We ran r2SCAN meta-GGA on the Sc-Co-Pd compound Sc2CoPd (P4/mmm) and found that its volume of the conventional unit cell is 67.56 Å³ and its number of atoms in the cell is 4. When K3TaSeTe3 (R3m) is calculated with DFT (PBEsol), the volume of the conventional unit cell (hexagonal axes) is 870.5 Å³, the number of atoms in the cell is 24 and the volume per atom is 36.27 Å³. When manganese hafnium vanadium oxide (MnHfVO8) (P-1) is calculated with r2SCAN+rVV10, the volume of the conventional unit cell (22 atoms) is 349.8 Å³. When strontium nickel oxide (SrNi4O8) (R-3m) is calculated with r2SCAN+U+rVV10, the volume of the conventional unit cell (hexagonal axes, 39 atoms) is 493.0 Å³. We ran WC on hcp lutetium and found that its volume of the conventional unit cell is 54.59 Å³ and its number of atoms in the cell is 2. We ran DFT (PBEsol) on mercury vanadium oxide (Hg2V2O7) (C2/m) and found that its volume of the conventional unit cell is 322.3 Å³, its number of formula units Z is 2 and its volume per atom is 14.65 Å³. When Bi2Te (P-3m1) is calculated with r2SCAN+rVV10, the volume of the conventional unit cell is 315.0 Å³ and the number of atoms in the cell is 9. When La3Ni2Rh2Si4 (Immm) is calculated with r2SCAN meta-GGA, the volume of the conventional unit cell is 419.3 Å³ and the number of atoms in the cell is 22. When BiSbSeTe2 (P2/m) is calculated with r2SCAN+D3(BJ), the volume of the conventional unit cell is 319.5 Å³, the number of atoms in the cell is 10 and the volume per atom is 31.95 Å³. We ran optB86b-vdW on Hf4CN3 (C2/m) and found that its volume of the conventional unit cell is 188.0 Å³ and its number of formula units Z is 2. We ran r2SCAN+D4 on Hg2BrF3 (P3m1) and found that its volume of the conventional unit cell is 110.5 Å³ and its number of formula units Z is 1. When Pb3Zn2S3Te2 (R3m) is calculated with DFT (PBEsol), the volume of the conventional unit cell (hexagonal axes) is 727.1 Å³ and the number of formula units Z is 3. When SrRhAtO6 (P312) is calculated with r2SCAN meta-GGA, the volume of the conventional unit cell (Z = 1) is 133.6 Å³. We ran DFT (PBEsol) on YLi3 (Fm-3m) and found that its volume of the conventional unit cell is 363.5 Å³, its number of atoms in the cell is 16 and its volume per atom is 22.72 Å³. When cesium yttrium cadmium nitride (CsYCdN2) (P-4m2) is calculated with PET-MAD-S 1.6 (machine-learned potential), the volume of the conventional unit cell (Z = 1) is 124.7 Å³. When SrGaN (P4/nmm) is calculated with HSE06 hybrid DFT, the volume of the conventional unit cell is 112.4 Å³ and the number of atoms in the cell is 6. We ran MACE-MPA-0 (machine-learned potential) on strontium titanium aluminum oxide (Sr2TiAlO6) (Fm-3m) and found that its volume of the conventional unit cell (Z = 4) is 472.4 Å³. When clinoenstatite (magnesium metasilicate) (P21/c) is calculated with PET-OMat-S (machine-learned potential), the volume of the conventional unit cell is 432.3 Å³ and the number of formula units Z is 8. When platinum zinc silicide (PtZnSi2) (P-3m1) is calculated with DFT-LDA, the volume of the conventional unit cell (Z = 1) is 64.61 Å³. When yttrium copper telluride (YCuTe2) (Cm) is calculated with DFT (PBEsol), the volume of the conventional unit cell (Z = 2) is 216.0 Å³. We ran DFT (PBEsol) on zirconium tantalum indium carbide (Zr3TaIn2C2) (P3m1) and found that its volume of the conventional unit cell (8 atoms) is 137.3 Å³ and its volume per atom is 17.16 Å³. When europium manganese cobalt arsenide (EuMnCoAs2) (I-4m2) is calculated with DFT (PBEsol), the volume of the conventional unit cell is 162.6 Å³ and the number of formula units Z is 2. We ran DFT (PBEsol) on HfAuCd2 (F-43m) and found that its volume of the conventional unit cell (16 atoms) is 303.0 Å³. We ran vdW-DF-cx on Al3B5N8 (Pmm2) and found that its volume of the conventional unit cell is 157.4 Å³ and its number of formula units Z is 1. When CsRbGe2Cl6 (Pm) is calculated with DFT (PBEsol), the volume of the conventional unit cell is 311.9 Å³ and the number of formula units Z is 1. When silicon dioxide (Pm-3m) is calculated with r2SCAN meta-GGA, the volume of the conventional unit cell is 1689 Å³ and the number of atoms in the cell is 72. When α-Ta2C (P-3m1) is calculated with PET-OMat (a learned potential that was trained on PBE), at its own relaxed structure and not DFT's, the volume of the conventional unit cell is 41.82 Å³, the number of atoms in the cell is 3 and the volume per atom is 13.94 Å³. We ran r2SCAN meta-GGA on BaSrZr8Tc6Bi2 (Pmma) and found that its volume of the conventional unit cell is 830.5 Å³, its number of formula units Z is 2 and its volume per atom is 23.07 Å³. We ran DFT (PBEsol) on SnGeSi10 (Pm) and found that its volume of the conventional unit cell is 255.9 Å³ and its number of formula units Z is 1. When AgNiPO4 (Pnma) is calculated with PBE+U, the volume of the conventional unit cell is 318.1 Å³, the number of formula units Z is 4 and the volume per atom is 11.36 Å³. When strontium lanthanum copper selenide (SrLaCuSe3) (Pnma) is calculated with r2SCAN meta-GGA, the volume of the conventional unit cell (24 atoms) is 607.9 Å³. We ran r2SCAN+rVV10 on strontium bismuth copper sulfide (SrBiCuS3) (Cmcm) and found that its volume of the conventional unit cell (24 atoms) is 535.2 Å³.